First-principles data

triclinic Ta₃CrMo₂Co₃Pt₃ [P1̄, #2] / DFT (LDA) / magnetic moment: 0.31 μB per formula unit